Simulation summary

DFT-r2SCAN predicts that CoRu2B2 (space group P4/mbm, tetragonal) has a mean Bader charge on cobalt atoms of 0.19 e, a mean Bader charge on ruthenium atoms of 0.15 e and a mean Bader charge on boron atoms of -0.24 e.
DFT-r2SCAN gives La2YSn (space group P4/mmm, tetragonal) a number of electrons in occupied 5d states per La atom of 2.4, a centroid of the occupied La 5d PDOS (E_F = 0) of -1.32 eV, a number of electrons in occupied 4f states per La atom of 0.1, a centroid of the occupied La 4f PDOS (E_F = 0) of -0.88 eV, a number of electrons in occupied 4d states per Y atom of 1.9 and a centroid of the occupied Y 4d PDOS (E_F = 0) of -1.24 eV.
DFT-r2SCAN gives V5Ru3 (space group Cmmm, orthorhombic) a σ_abs/V for a small spherical nanoparticle in water at λ = 400–700 nm of 7.4 μm²/μm³ and a σ_abs/V for a small spherical nanoparticle in water at λ = 700–1350 nm of 3.0 μm²/μm³.
r2SCAN+rVV10 gives Pm-3n Nb3Au(100) on Fd-3m ZrW2(100) a work per unit area to separate the interface into two free surfaces of 6.39 J m-2, a minimum atom–atom distance between film and substrate of 2.75 angstrom and an interfacial contact potential of -0.19 eV.
r2SCAN+U shifted to the HSE06 gap predicts that TlHg2MoF6 (space group Immm, orthorhombic) has a calculated absorption onset relative to the band gap of 0.10 eV, a photon energy hν at the 10 per micron onset of direct absorption of 1.83 eV, an absorption coefficient at 589 nm from direct transitions of 2.9 per μm and a limiting efficiency of a 0.5-micrometre-thick solar cell based on the direct absorption spectrum of 24.9 %.
DFT-r2SCAN gives Lu2Au2Sn (space group P4/mbm, tetragonal) a G of 43 GPa and an E of 114 GPa.
DFT-PBEsol predicts that wurtz-stannite Cu2CdSiS4 (under uniaxial strain of -0.75% in the [010] direction) (remark: doubtful) has a static k value of 10.2.
r2SCAN+rVV10 gives Y5AsSe4 (space group Immm) an E_f of -2.03 eV/atom.
DFT-PBEsol gives MgHf2C (space group P63/mmc, hexagonal) a min. optical phonon freq. at Γ (imag. as negative) of 18.57 cm⁻¹, an ab-plane electron-phonon resistivity at room temperature of 20.35 uOhm cm, a phonon-limited resistivity along the c axis at room temperature of 54.58 uOhm cm, a λ_ep of 0.333 and an electronic mean free path at room temperature of 6.133 nm.
rVV10 gives YbOCl (space group R-3m) (at 4 GPa) a DOS within ~0.2 eV of E_F of 3.856 states/eV per atom.
r2SCAN+U predicts that MnZrF8 (space group C2, monoclinic) has a calculated bandgap energy of 2.97 eV.
DFT-r2SCAN predicts that ScRhGa2 (space group Cmcm, orthorhombic) has a G of 29.2 GPa, an E of 81.1 GPa, a transverse contraction ratio of 0.39, a ρ of 7.23 g/cm^3, an inverse volume compressibility of 123 GPa and an A_U of 8.7.
DFT-r2SCAN predicts that BaHg2Sn2 (space group P4/nmm) has a ρ of 8.67 g/cm^3, a formation energy with respect to competing phases of 23 meV/atom, a cohesive energy E_c of 2.32 eV/atom and a density of states at the Fermi level of 0.36 per eV per atom.
DFT-HSE06 gives LiInO2 (space group I41/amd) an ε_∞ of 3.79, a refraction index of 1.95, a birefringence Δn of 0.001, a normal-incidence reflectivity from ε_∞ of 0.103 and an α_el of 5.02 Å³ per formula unit.
DFT-r2SCAN predicts that BaHo2ZnO5 (space group Pnma, orthorhombic) (remark: 4f levels left out) has a calculated bandgap energy of 3.64 eV.
DFT-r2SCAN gives Mn3GeC (space group I4/mcm, tetragonal) a mean Bader charge on manganese atoms of 0.71 e, a mean Bader charge on germanium atoms of -0.61 e and a mean Bader charge on carbon atoms of -1.51 e.